Simulation summary

Compound	Space group	Functional	Remark	Total spin moment [μB/formula unit]
YPb	Cmcm, no. 63	r2SCAN	-	0.00
BiRu3IrTe3Se4	R3, no. 146	optB86b-vdW	-	0.00
MnCoF2Cl2	Cmmm, no. 65	LDA	another spin order may be lower	2.00
L11 NiCu	-	PBEsol	doubtful	0.18
Be5P4N10	Cm, no. 8	PBE	-	0.00
TiAg2Al	P4/mmm, no. 123	r2SCAN	another spin order may be lower	1.22
BiVSe4	P-6m2, no. 187	r2SCAN	another spin order may be lower	1.05
Ca2(O2)F2	C2/m	r²SCAN+rVV10	-	0.00